Calculated properties

[r²SCAN+rVV10] Sr3CaY3Te8 [R-3m]: colour CIELAB (L*) = 55, colour CIELAB (a*) = 3, colour CIELAB (b*) = -13, colour CIELAB (C*) = 14
[DFT-r2SCAN] SrCa2Cu [Cmcm]: mean Bader charge (Sr) = 1.03 e, mean Bader charge (Ca) = 0.75 e, mean Bader charge (Cu) = -2.53 e
[HSE03] Ir2O2F3, (001) film, about 11 Å thick (on the ordered crystal's own axes), with Cl for the outermost F: net moment = 0.14 μB/atom
[r²SCAN+rVV10] KPbSCl [R3m]: energy above hull = 76 meV/atom, cohesive energy = 3.51 eV/atom, density = 4.53 g/cm³, formation energy with spin-orbit coupling = -1.344 eV/atom
[DFT-r2SCAN] CuInZrS3 [Cmcm]: elastic constant (C44) = 7.4 GPa, elastic constant (C55) = 35.5 GPa, elastic constant (C66) = 17.9 GPa
[HSE06 + spin-orbit coupling] BaSeF6 [R-3m], holes: Seebeck coefficient at 600 K (doping 1e+18 per cm³) = 762 μV/K, Seebeck coefficient at 600 K (doping 1e+19 per cm³) = 564 μV/K, Seebeck coefficient at 600 K (doping 1e+20 per cm³) = 366 μV/K, Seebeck coefficient at 600 K (doping 1e+21 per cm³) = 176 μV/K
[DFT-r2SCAN] CdTiO3 [Pna21]: elastic constant (C44) = 90.8 GPa, elastic constant (C55) = 89.5 GPa, elastic constant (C66) = 70.9 GPa
[DFT-HSE06] Bi3SbTe6 [R-3m], point defect H_i (remark: further charges may be stable): transition level above valence band (+1/-1) = 0.66 eV
[MACE-MPA-0 (machine-learned potential)] Ba3Sc2Cu2O5S2 [I4/mmm]: lowest optical phonon at the zone centre (negative if imaginary) = 14.30 cm⁻¹
[DFT-HSE06] Rh2MoO6 [P42/mnm]: computed least direct gap = 0.84 eV, density = 6.94 g/cm³, energy above competing phases = 8 meV/atom
[r²SCAN with HSE06 band edges] Sm2Ti2O5S2 [I4/mmm], point defect H_i, growth conditions giving the lowest defect formation energy (remark: further charges may be stable): formation energy with Fermi level in mid gap = 0.94 eV
[DFT-r2SCAN] BaAgF6 [P-1]: electron mass (at 6° from [110]) = 4.1 m_e, electron mass (at 17° from [1−11]) = 12 m_e
[DFT-r2SCAN] Y3Mg4In7Sn4N18 [P3]: net moment = 0.00 μB/atom
[DFT-r2SCAN] BaLa4Ag5(105) surface [P4/mmm]: work function = 2.89 eV
[DFT-r2SCAN] Zr2Co5ZnB2 [P4/mbm]: quadrupole coupling size (Zn) = 5.60 MHz, highest NQR line (Zn) = 1.68 MHz, field gradient Vzz (B) = -0.17 ×10²¹ V/m², field gradient's asymmetry (B) = 0.90, quadrupole coupling size (B) = 0.163 MHz, highest NQR line (B) = 0.092 MHz
[r²SCAN+U+rVV10] TlFeCl3 [C2/m]: nearest neighbours (Fe–Cl) = 2.27 Å, nearest neighbours (Tl–Cl) = 3.21 Å
[r²SCAN + spin-orbit coupling] chalcopyrite CuAlSe2: valence split off energy = 0.096 eV, valence spin splitting = 5 meV, valence spin splitting coefficient α = 0.14 eV Å, conduction spin splitting = 0.00 meV
[DFT-HSE06] BaFeN3(010) surface [C2/m], 8.9 Å slab (remark: doubtful: it includes the strain energy of another functional's geometry): surface energy = 0.39 J/m2
[HISS] Ca4Zn3HgAs4 [P1]: mean electron mass = 0.33 m_e
[DFT (LDA)] KRb3Na2Ir2Br12 [Cm] (remark: doubtful: it includes the strain energy of another functional's geometry): energy of mixing from Rb2NaIrBr6 and K2NaIrBr6 in the P-3m1 structure = 0.062 meV/atom
[r²SCAN+DMFT at 600 K, paramagnetic] Ca2FePdO6 [P21/c], double counting: following, kelvin: 600: paramagnet's gap by DMFT = 0.0 eV, paramagnet's largest lasting local moment along one axis by DMFT = 3.36 μB, largest instantaneous local moment along one axis by DMFT = 3.57 μB
[WC] Hf4Zr3Ti3Cu2 [R-3m]: density of states within about 0.4 eV of the Fermi level = 1.360 states/eV per atom
[phonons at Γ and the response to a field (r²SCAN+rVV10)] Li2SrGeTe4 [I-42m]: static permittivity, as AMSET was given it = 11.2, polar phonon's effective energy = 20 meV
[Eliashberg theory (on r²SCAN's linear response, with PBEsol's spin-orbit correction)] Pd3Te4 [C2/m]: Sommerfeld coefficient γ in r2SCAN, with any correction for spin-orbit coupling = 10.62 mJ/(mol K²), superconducting temperature by anisotropic Eliashberg theory in r2SCAN, with any correction for spin-orbit coupling = 0.6 K, electron-phonon coupling λ = 0.48, superconducting temperature by isotropic Eliashberg theory = 0.6 K, London penetration depth without defects in r2SCAN, with any correction for spin-orbit coupling = 64 nm, coherence length without defects in r2SCAN, with any correction for spin-orbit coupling = 835 nm; vs lab value: Pd1.5Te2 (alloy): superconducting temperature = 2.21 K
[r²SCAN+rVV10] triclinic In4Sn3O12(001)/hexagonal MoTe2(0001) interface, lattice match 2: work of separation = 0.501 J/m², shortest distance across = 2.88 Å, interface dipole = 0.774 eV
[r²SCAN+rVV10] NaY2PaS6 [R3]: electron density of states mass = 20 m_e, effective density of conduction states at 300 K = 2.2e+21 per cm³, distance to the next conduction band = 0.16 eV, hole mass = 4.8 m_e, hole density of states mass = 14 m_e, effective density of valence states at 300 K = 1.3e+21 per cm³
[DFT-r2SCAN] Ac2HgO4 [C2/m]: mean Bader charge (Hg) = 0.80 e, mean Bader charge (Ac) = 2.26 e, mean Bader charge (O) = -1.33 e
[r²SCANh] Na3B3As2O9 [P21/c]: energy of formation = -1.98 eV/atom
[HSEsol] Na2HgGeTe4 [I-42m]: computed band gap = 0.45 eV
[HSE06 + spin-orbit coupling] AgCdInSe3 [Cm], mobile electrons: highest power factor over relaxation time (300 K) = 1.2 ×10¹⁰ W/(m K² s), highest power factor over relaxation time (600 K) = 3.3 ×10¹⁰ W/(m K² s), highest power factor over relaxation time (900 K) = 6.0 ×10¹⁰ W/(m K² s)
[DFT-r2SCAN] ZnCr5S8 [I-4m2]: hole mass (in the ab plane) = 1.6 m_e, hole mass (along c) = 5.2 m_e
[r²SCAN+rVV10 with HSE06 band edges] P21/c As2Se3(010) on F-43m BeS(110): valence offset (film less substrate) = 1.45 eV, conduction offset (film less substrate) = -0.66 eV